| compound | space group | method | remark | result |
|---|---|---|---|---|
| LiP₅ | Pna2₁ | r2SCAN meta-GGA | signs depend on the cell's orientation | piezoelectric stress coefficient (e15) 0.04 C/m²; piezoelectric stress coefficient (e24) 0.40 C/m²; piezoelectric stress coefficient (e31) -0.27 C/m²; piezoelectric stress coefficient (e32) -0.02 C/m²; piezoelectric stress coefficient (e33) -0.51 C/m² |
| chalcopyrite BeSiN2 | I-42d | r2SCAN meta-GGA | signs depend on the cell's orientation | piezoelectric stress coefficient (e14) -0.11 C/m²; piezoelectric stress coefficient (e36) -0.08 C/m² |
| Ca₂AlTiSi₂O₉F | P1 | r2SCAN meta-GGA | signs depend on the cell's orientation | piezoelectric stress coefficient (e11) -0.01 C/m²; piezoelectric stress coefficient (e12) 0.02 C/m²; piezoelectric stress coefficient (e13) 0.07 C/m²; piezoelectric stress coefficient (e14) -0.03 C/m²; piezoelectric stress coefficient (e15) -0.04 C/m²; piezoelectric stress coefficient (e16) 0.06 C/m² |
| ZnBeS₂ | Pna2₁ | r2SCAN meta-GGA | signs depend on the cell's orientation | piezoelectric stress coefficient (e15) 0.05 C/m²; piezoelectric stress coefficient (e24) 0.03 C/m²; piezoelectric stress coefficient (e31) 0.06 C/m²; piezoelectric stress coefficient (e32) 0.07 C/m²; piezoelectric stress coefficient (e33) 0.01 C/m² |
| ordered ZnTe₀.₁₂₅Se₀.₈₇₅ | F4̄3m | r2SCAN meta-GGA | signs depend on the cell's orientation | piezoelectric stress coefficient (e14) 0.02 C/m² |
| BaSrNF | R3m | r2SCAN meta-GGA | signs depend on the cell's orientation | piezoelectric stress coefficient (e15) 0.01 C/m²; piezoelectric stress coefficient (e22) 0.26 C/m²; piezoelectric stress coefficient (e31) -0.26 C/m²; piezoelectric stress coefficient (e33) -0.70 C/m² |
| iodosyl trifluoride | P2₁2₁2₁ | r2SCAN+rVV10 and r2SCAN | signs depend on the cell's orientation | piezoelectric stress coefficient (e14) -0.31 C/m²; piezoelectric stress coefficient (e25) -0.16 C/m²; piezoelectric stress coefficient (e36) -0.12 C/m² |
| LaYGa2O6 | Pmc21 | r2SCAN meta-GGA | signs depend on the cell's orientation | piezoelectric stress coefficient (e15) -0.12 C/m²; piezoelectric stress coefficient (e24) -0.04 C/m²; piezoelectric stress coefficient (e31) -0.13 C/m²; piezoelectric stress coefficient (e32) 0.24 C/m²; piezoelectric stress coefficient (e33) -0.24 C/m² |
| AgTiMoO₆ | P1 | r2SCAN and HSE06 | signs depend on the cell's orientation | piezoelectric stress coefficient (e11) -0.23 C/m²; piezoelectric stress coefficient (e12) -0.33 C/m²; piezoelectric stress coefficient (e13) -0.28 C/m²; piezoelectric stress coefficient (e14) 0.05 C/m²; piezoelectric stress coefficient (e15) -0.19 C/m²; piezoelectric stress coefficient (e16) -0.14 C/m² |
| Cu₂CdSiTeSe₃ | Cm | r2SCAN meta-GGA | signs depend on the cell's orientation | piezoelectric stress coefficient (e11) -0.01 C/m²; piezoelectric stress coefficient (e12) -0.02 C/m²; piezoelectric stress coefficient (e13) -0.05 C/m²; piezoelectric stress coefficient (e15) 0.14 C/m²; piezoelectric stress coefficient (e24) -0.14 C/m²; piezoelectric stress coefficient (e26) -0.02 C/m² |
| FeAlTiO5 | Cmc21 | r2SCAN+U and HSE06 | signs depend on the cell's orientation | piezoelectric stress coefficient (e15) -0.06 C/m²; piezoelectric stress coefficient (e24) 0.27 C/m²; piezoelectric stress coefficient (e31) 0.20 C/m²; piezoelectric stress coefficient (e32) -0.20 C/m²; piezoelectric stress coefficient (e33) 0.05 C/m² |
| Sr₂LaF₇ | P3m1 | r2SCAN meta-GGA | signs depend on the cell's orientation | piezoelectric stress coefficient (e15) -0.02 C/m²; piezoelectric stress coefficient (e22) -0.46 C/m²; piezoelectric stress coefficient (e31) -0.04 C/m²; piezoelectric stress coefficient (e33) -0.70 C/m² |
| Y₄O₄S₃ | Amm2 | r2SCAN meta-GGA | signs depend on the cell's orientation | piezoelectric stress coefficient (e15) 0.29 C/m²; piezoelectric stress coefficient (e24) -0.32 C/m²; piezoelectric stress coefficient (e31) 0.00 C/m²; piezoelectric stress coefficient (e32) -0.09 C/m²; piezoelectric stress coefficient (e33) -0.02 C/m² |
| ZnNiSnF₆ | P312 | r2SCAN+U and HSE06 | signs depend on the cell's orientation | piezoelectric stress coefficient (e14) -0.22 C/m²; piezoelectric stress coefficient (e22) 0.30 C/m² |
| CaCu₂SiS₄ | I4̄2m | r2SCAN meta-GGA | signs depend on the cell's orientation | piezoelectric stress coefficient (e14) -0.32 C/m²; piezoelectric stress coefficient (e36) -1.20 C/m² |
| ordered Ge₀.₅Si₀.₅ | P6̄m2 | r2SCAN meta-GGA | signs depend on the cell's orientation | piezoelectric stress coefficient (e22) 0.06 C/m² |
| RhSbSe | P2₁3 | r2SCAN meta-GGA | signs depend on the cell's orientation | piezoelectric stress coefficient (e14) -0.14 C/m² |
| CaLaFeTiO₆ | Pc | r2SCAN+U and HSE06 | signs depend on the cell's orientation | piezoelectric stress coefficient (e11) 0.49 C/m²; piezoelectric stress coefficient (e12) -0.54 C/m²; piezoelectric stress coefficient (e13) -0.16 C/m²; piezoelectric stress coefficient (e15) -0.10 C/m²; piezoelectric stress coefficient (e24) 0.05 C/m²; piezoelectric stress coefficient (e26) 0.03 C/m² |
| SiPN₃ | Cc | r2SCAN meta-GGA | signs depend on the cell's orientation | piezoelectric stress coefficient (e31) -0.02 C/m²; piezoelectric stress coefficient (e32) -0.43 C/m²; piezoelectric stress coefficient (e33) -0.07 C/m²; piezoelectric stress coefficient (e35) 0.03 C/m² |
| Ag₂CdSiTe₂Se₂ | C2 | r2SCAN+rVV10 and r2SCAN | signs depend on the cell's orientation | piezoelectric stress coefficient (e34) -0.06 C/m²; piezoelectric stress coefficient (e36) -0.13 C/m² |
| Tl2ZnI4 | P21 | r2SCAN+rVV10 and r2SCAN | signs depend on the cell's orientation | piezoelectric stress coefficient (e34) -0.02 C/m²; piezoelectric stress coefficient (e36) 0.01 C/m² |
| Mg2Ge2As3P | C2 | r2SCAN meta-GGA | signs depend on the cell's orientation | piezoelectric stress coefficient (e34) 0.05 C/m²; piezoelectric stress coefficient (e36) 0.03 C/m² |
| (H3O)LiSO4 | Pna21 | r2SCAN meta-GGA | signs depend on the cell's orientation | piezoelectric stress coefficient (e15) 0.12 C/m²; piezoelectric stress coefficient (e24) -0.01 C/m²; piezoelectric stress coefficient (e31) -0.13 C/m²; piezoelectric stress coefficient (e32) -0.16 C/m²; piezoelectric stress coefficient (e33) -0.13 C/m² |
| Ba₃As₄ | Fdd2 | r2SCAN+rVV10 and r2SCAN | signs depend on the cell's orientation | piezoelectric stress coefficient (e15) -0.08 C/m²; piezoelectric stress coefficient (e24) 0.01 C/m²; piezoelectric stress coefficient (e31) -0.07 C/m²; piezoelectric stress coefficient (e32) -0.05 C/m²; piezoelectric stress coefficient (e33) -0.13 C/m² |